{"compound": "CsAgI2", "space_group": "P4/nmm, #129", "method": "SevenNet-0 (machine-learned potential)", "conventional cell volume [Å³]": 357.3, "number of atoms in the cell": 8, "volume per atom [Å³]": 44.66}
{"compound": "Au6InSn", "space_group": "Cmmm, #65", "method": "DFT-r2SCAN", "cell volume [Å³]": 307.9, "number of formula units Z": 2}
{"compound": "AlGa3P4", "space_group": "P-43m, #215", "method": "PET-MAD-S 1.6 (machine-learned potential)", "cell volume [Å³]": 162.5, "number of atoms in the cell": 8}
{"compound": "SrNiGa2", "space_group": "Cmcm, #63", "method": "SevenNet-l3i5 (machine-learned potential)", "volume of the unit cell [Å³]": 338.0, "number of formula units Z": 4}
{"compound": "Hf3PAs", "space_group": "Cmcm, #63", "method": "PET-OMat-S (machine-learned potential)", "remark": "doubtful: it relaxed to a cell whose proportions differ from the given one's by over 8%", "cell volume V (Z = 4) [Å³]": 391.5, "volume per atom [Å³]": 19.57}
{"compound": "In3GaP4", "space_group": "R3m, #160", "method": "DFT-r2SCAN", "unit cell volume (hexagonal axes, 24 atoms) [Å³]": 584.2}
{"compound": "Ca2CdSi", "space_group": "Fm-3m, #225", "method": "PET-OMAD-S (machine-learned potential)", "unit cell volume (Z = 4) [Å³]": 386.8}
{"compound": "TaMoCN", "space_group": "P3m1, #156", "method": "SevenNet-0 (machine-learned potential)", "unit cell volume (Z = 4) [Å³]": 173.7}
{"compound": "MgAl2S4 (magnesium thioaluminate)", "space_group": "P-42m, #111", "method": "PBEsol+D3(BJ)", "conventional cell volume (Z = 1) [Å³]": 145.3}
{"compound": "TiHf2B6", "space_group": "P6/mmm, #191", "method": "DFT-r2SCAN", "unit-cell volume (Z = 1) [Å³]": 85.17, "volume per atom [Å³]": 9.463}
{"compound": "Ta3NbO10", "space_group": "P1, #1", "method": "MACE-MPA-0 (machine-learned potential)", "volume of the unit cell [Å³]": 174.7, "number of atoms in the cell": 14, "volume per atom [Å³]": 12.48}
{"compound": "Ti6Al3C2N", "space_group": "Cm, #8", "method": "DFT-HSE06", "unit-cell volume (24 atoms) [Å³]": 322.6}